Q: What does r2SCAN with HSE06 band edges give for a Sr vacancy (V_Sr) in cubic perovskite SrSiO3?
A: The zero phonon line (electron capture at charge -1) is 3.89 eV, the relaxation energy (electron capture at charge -1) is 1.14 eV, the mean phonon energy (electron capture at charge -1) is 75 meV, the lower bound on the Huang Rhys factor (electron capture at charge -1) is 15.2, the classical barrier to nonradiative capture (electron capture at charge -1) is 1.66 eV and the emission peak if radiative (electron capture at charge -1) is 2.75 eV.

Task: estimate the r2SCAN result for a (100) slab of Ba2Ga2SiO7 (space group No. 4) (top layer a half-occupied layer of Ba, then O).
Answer: outer atoms move out from slab middle (Ba) -0.35 Å

Q: What does r2SCAN give for the (112) surface of CoNiGe4 (space group P4/mmm) (no spin)?
A: The work function is 4.8 eV.

Task: estimate the r2SCAN+rVV10 result for Tl2SnCl2F2 (space group No. 139).
Answer: mean Bader charge (Tl) 0.77 e, mean Bader charge (Sn) 1.57 e, mean Bader charge (Cl) -0.72 e and mean Bader charge (F) -0.84 e

Task: estimate the r2SCAN+rVV10 result for TaSiAs (space group No. 129).
Answer: density 9.85 g/cm³, energy above competing phases -51 meV/atom, cohesive energy 5.95 eV/atom and states at Fermi level 0.24 per eV per atom

Task: estimate the r2SCAN result for Zr2Ni2Rh (space group No. 127).
Answer: formation energy -0.5 eV per atom

Q: What does r2SCAN+U shifted to the HSE06 gap give for Mn4SnO8 (space group No. 12)?
A: The refractive index at 589 nm (nearly perpendicular to the ab plane) is 2.02, the refractive index at 589 nm (at 8° from a) is 2.11 and the refractive index at 589 nm (at 4° from b) is 2.35.

Q: What does r2SCAN give for a (001) slab of BaCuO2 (space group No. 63) (top layer BaCuO2, then BaCuO2, pattern: 1 of 2 that end so)?
A: The surface energy is 0.8 J/m².

Q: What does r2SCAN give for Ti2SnS4 (space group No. 12)?
A: The plasma frequency is 2.97 eV, the rms Fermi velocity is 3.97 ×10⁵ m/s, the resistivity times mean free path is 23.5 ×10⁻¹⁶ Ω m², the lowest plasma frequency is 2.06 eV, the highest plasma frequency is 3.75 eV and the resistivity times mean free path along best axis is 14.9 ×10⁻¹⁶ Ω m².

Task: estimate the r2SCAN+rVV10 result for the TiN(100)/AgInTe2(110) interface, coincidence cell 3 (remark: this method failed a lab check: work of separation).
Answer: work of separation 0.711 J/m²

Q: What does r2SCAN+rVV10 shifted to the HSE06 gap give for TlGdOSe (space group No. 129)?
A: The calculated onset above band gap is 0.62 eV, the onset of direct absorption at 10 per μm is 2.46 eV, the direct absorption at 589 nm is 4.6 per μm and the efficiency of an ideal solar cell 0.5 μm thick by direct absorption is 17.1 %.

Task: estimate the PBEsol result for LiTiIrSn (space group No. 216) (fixed LiHfIrSn cell) (remark: without LO-TO splitting).
Answer: highest zone-center phonon frequency 370 cm⁻¹